DFT results

Cs<sub>3</sub>Sr(BO<sub>3</sub>)<sub>2</sub> (P-3m1, no. 164) | r2SCAN meta-GGA | spin polarisation of current: -100 %
Ce4O4Se3 (Amm2) | r2SCAN meta-GGA | spin polarisation of current: 37 %